First-principles data

[r2SCAN+rVV10] orthorhombic Sr3PbTe4 (Pmmm): effective mass of holes in the b direction = 0.098 m₀, hole eff. mass (a direction) = 3.8 m₀, hole mass parallel to the c-axis = 4.3 m₀
[r2SCAN+U] triclinic Li5Fe2(CO3)2(PO4)2 (P1): hole eff. mass (a direction) = 5.9 m₀
[r²SCAN] triclinic ZrTi2O6 (P1): effective mass of holes at 11° to the bc-plane normal = 2.0 m₀, effective mass of holes at 16° to the b-axis = 4.5 m₀, effective hole mass along a direction tilted 12° from the normal to the a–b plane = 6.5 m₀
[r²SCAN] triclinic Ti2ON2 (P1): mh* along [011] = 0.83 m₀, hole mass 10° off [101] = 2.7 m₀, hole mass 10° off [110] = 5.7 m₀